{"formula": "Pt₂RuV", "sg": "P4/mmm", "xc": "DFT (r2SCAN)", "G-modulus [GPa]": 161, "tensile modulus [GPa]": 403, "Poisson coefficient": 0.25, "density [g/cc]": 15.8, "bulk modulus under hydrostatic loading [GPa]": 266, "elastic anisotropy (universal index)": 0.39}
{"formula": "Nb2NiAl3", "sg": "P63/mmc", "xc": "DFT (r2SCAN)", "G-modulus [GPa]": 120, "tensile modulus [GPa]": 292, "Poisson coefficient": 0.21, "density [g/cc]": 6.09, "bulk modulus under hydrostatic loading [GPa]": 169, "elastic anisotropy (universal index)": 0.02}